- magnesium pyrosulfate in P$\bar{1}$: r²SCAN energy offset between the first and second valence bands 0.06 eV
- Mg$_{2}$BaCs$_{3}$F$_{9}$ in P$\bar{3}$m1: r²SCAN energy offset between the first and second valence bands 0.01 eV